DFT results

According to r2SCAN+U, orthorhombic CoNiMg14O16 in Pmmm (300 K) has a wavenumber below which vibrational modes carry 50% of the heat current of 94 cm⁻¹ and a wavenumber below which vibrational modes carry 90% of the heat current of 323 cm⁻¹. At the r2SCAN+rVV10 level, Sr2BiGaSe5 in Cmc21 (at 600 K) shows a wavenumber below which vibrational modes carry 50% of the heat current of 33 cm⁻¹ and a wavenumber below which vibrational modes carry 90% of the heat current of 111 cm⁻¹. At the r2SCAN+rVV10 level, monoclinic SnSr2SbAs in P2_1/m (600 K) shows a wavenumber below which vibrational modes carry 50% of the heat current of 29 cm⁻¹ and a wavenumber below which vibrational modes carry 90% of the heat current of 79 cm⁻¹. At the r²SCAN level, trigonal WHfCaO6 in P-31c (300 K) shows a wavenumber below which vibrational modes carry 50% of the heat current of 55 cm⁻¹ and a wavenumber below which vibrational modes carry 90% of the heat current of 182 cm⁻¹. At the r²SCAN level, monoclinic MgSnP2O8 in C2/m (600 K) shows a wavenumber below which vibrational modes carry 50% of the heat current of 85 cm⁻¹ and a wavenumber below which vibrational modes carry 90% of the heat current of 258 cm⁻¹. At the r2SCAN+U+rVV10 level, monoclinic nickel tetrachloroaluminate (NiAl2Cl8) in C2/c (300 K) shows a wavenumber below which vibrational modes carry 50% of the heat current of 32 cm⁻¹ and a wavenumber below which vibrational modes carry 90% of the heat current of 137 cm⁻¹. At the r2SCAN+rVV10 level, Ba3AlS4Br in Pnma (at 300 K) shows a wavenumber below which vibrational modes carry 50% of the heat current of 33 cm⁻¹ and a wavenumber below which vibrational modes carry 90% of the heat current of 88 cm⁻¹. According to r²SCAN, MgZnO2 in Pna21 (at 300 K) has a wavenumber below which vibrational modes carry 50% of the heat current of 69 cm⁻¹ and a wavenumber below which vibrational modes carry 90% of the heat current of 155 cm⁻¹. At the r²SCAN level, arsenopyrite-type rhodium diphosphide in P2_1/c (600 K) shows a wavenumber below which vibrational modes carry 50% of the heat current of 98 cm⁻¹ and a wavenumber below which vibrational modes carry 90% of the heat current of 191 cm⁻¹. According to r²SCAN, Al2Si2O7 in C2/c (at 300 K) has a wavenumber below which vibrational modes carry 50% of the heat current of 83 cm⁻¹ and a wavenumber below which vibrational modes carry 90% of the heat current of 256 cm⁻¹. According to r2SCAN+rVV10, HgCd7Te8 in F-43m (at 300 K) has a wavenumber below which vibrational modes carry 50% of the heat current of 27 cm⁻¹ and a wavenumber below which vibrational modes carry 90% of the heat current of 63 cm⁻¹. According to r2SCAN+U, monoclinic SrFe3P4O14 in P2_1/c (300 K) has a wavenumber below which vibrational modes carry 50% of the heat current of 60 cm⁻¹ and a wavenumber below which vibrational modes carry 90% of the heat current of 166 cm⁻¹. At the r²SCAN level, RuSbAs in Pmn21 (at 300 K) shows a wavenumber below which vibrational modes carry 50% of the heat current of 89 cm⁻¹ and a wavenumber below which vibrational modes carry 90% of the heat current of 179 cm⁻¹. At the r2SCAN+rVV10 level, tetragonal CdHgMg2Se4 in I-42m (300 K) shows a wavenumber below which vibrational modes carry 50% of the heat current of 28 cm⁻¹ and a wavenumber below which vibrational modes carry 90% of the heat current of 96 cm⁻¹. At the r²SCAN level, cubic scandium oxide in Ia-3 (300 K) shows a wavenumber below which vibrational modes carry 50% of the heat current of 82 cm⁻¹ and a wavenumber below which vibrational modes carry 90% of the heat current of 210 cm⁻¹. According to r²SCAN, monoclinic La2OS2 in P2_1/c (600 K) has a wavenumber below which vibrational modes carry 50% of the heat current of 43 cm⁻¹ and a wavenumber below which vibrational modes carry 90% of the heat current of 124 cm⁻¹. At the r²SCAN level, orthorhombic Al2Fe3Si4 in Cmcm (300 K) shows a wavenumber below which vibrational modes carry 50% of the heat current of 105 cm⁻¹ and a wavenumber below which vibrational modes carry 90% of the heat current of 281 cm⁻¹. According to r²SCAN, hexagonal Gd2OSeF2 in P6_3/m (600 K) has a wavenumber below which vibrational modes carry 50% of the heat current of 50 cm⁻¹ and a wavenumber below which vibrational modes carry 90% of the heat current of 135 cm⁻¹. At the r²SCAN level, monoclinic AlScCaSiO6 in P2_1/c (300 K) shows a wavenumber below which vibrational modes carry 50% of the heat current of 86 cm⁻¹ and a wavenumber below which vibrational modes carry 90% of the heat current of 241 cm⁻¹. At the r²SCAN level, monoclinic Al4MnZnSe8 in C2 (300 K) shows a wavenumber below which vibrational modes carry 50% of the heat current of 39 cm⁻¹ and a wavenumber below which vibrational modes carry 90% of the heat current of 80 cm⁻¹. According to r²SCAN, Ca2SiF8 in C2/m (at 300 K) has a wavenumber below which vibrational modes carry 50% of the heat current of 75 cm⁻¹ and a wavenumber below which vibrational modes carry 90% of the heat current of 231 cm⁻¹. According to r²SCAN, orthorhombic FeSeS in Pmn2_1 (300 K) has a wavenumber below which vibrational modes carry 50% of the heat current of 118 cm⁻¹ and a wavenumber below which vibrational modes carry 90% of the heat current of 237 cm⁻¹. According to r²SCAN, tetragonal TiHfBa2N4 in P4mm (300 K) has a wavenumber below which vibrational modes carry 50% of the heat current of 66 cm⁻¹ and a wavenumber below which vibrational modes carry 90% of the heat current of 311 cm⁻¹. At the r²SCAN level, trigonal AlLaTeO6 in P-31c (600 K) shows a wavenumber below which vibrational modes carry 50% of the heat current of 70 cm⁻¹ and a wavenumber below which vibrational modes carry 90% of the heat current of 244 cm⁻¹. At the r²SCAN level, orthorhombic SrGeS2 in Pmc2_1 (300 K) shows a wavenumber below which vibrational modes carry 50% of the heat current of 53 cm⁻¹ and a wavenumber below which vibrational modes carry 90% of the heat current of 145 cm⁻¹. According to r²SCAN, orthorhombic zinc diselenite (ZnSe2O5) in Pbcn (600 K) has a wavenumber below which vibrational modes carry 50% of the heat current of 47 cm⁻¹ and a wavenumber below which vibrational modes carry 90% of the heat current of 217 cm⁻¹. At the r²SCAN level, Al2(HPO3)3 in P63/m (at 300 K) shows a wavenumber below which vibrational modes carry 50% of the heat current of 63 cm⁻¹ and a wavenumber below which vibrational modes carry 90% of the heat current of 175 cm⁻¹. At the r²SCAN level, rhombohedral RhYSr3O6 in R-3c (300 K) shows a wavenumber below which vibrational modes carry 50% of the heat current of 78 cm⁻¹ and a wavenumber below which vibrational modes carry 90% of the heat current of 201 cm⁻¹. According to r2SCAN+rVV10, tetragonal ordered Sr0.75Ca0.25S in P4/mmm (600 K) has a wavenumber below which vibrational modes carry 50% of the heat current of 61 cm⁻¹ and a wavenumber below which vibrational modes carry 90% of the heat current of 127 cm⁻¹. According to r²SCAN, α-germanium nitride (300 K) has a wavenumber below which vibrational modes carry 50% of the heat current of 74 cm⁻¹ and a wavenumber below which vibrational modes carry 90% of the heat current of 188 cm⁻¹. At the r²SCAN level, orthorhombic GaLa2SbO7 in Imma (600 K) shows a wavenumber below which vibrational modes carry 50% of the heat current of 69 cm⁻¹ and a wavenumber below which vibrational modes carry 90% of the heat current of 275 cm⁻¹. At the r2SCAN+rVV10 level, orthorhombic AgGdBaS3 in Cmcm (600 K) shows a wavenumber below which vibrational modes carry 50% of the heat current of 44 cm⁻¹ and a wavenumber below which vibrational modes carry 90% of the heat current of 113 cm⁻¹.